Calculated properties

- Ba2F2FeGaO4 (I4/mmm): LDA conventional cell volume 249.5 Å³, number of atoms in the cell 20
- AlGeTa4 (I422): HSE06 cell volume V 201.9 Å³, number of atoms in the cell 12
- Na2VI3F (Immm): PBEsol unit cell volume (14 atoms) 384.0 Å³, volume per atom 27.43 Å³
- As2AuBa2Cu (Amm2): HSEsol conventional cell volume (12 atoms) 306.9 Å³
- CaCl6GeNa2 (R3): r2SCAN+rVV10 unit cell volume (hexagonal axes, 30 atoms) 754.8 Å³
- Mg6O8Pd (Fm-3m): HSE06 volume of the conventional unit cell 597.6 Å³, number of atoms in the cell 60
- Al8C21Ti28 (P-3): LDA unit cell volume 655.5 Å³, number of atoms in the cell 57
- TaTiW6 (Pmmm): PET-MAD-S 1.6 (machine-learned potential) volume of the unit cell (Z = 1) 129.8 Å³, volume per atom 16.22 Å³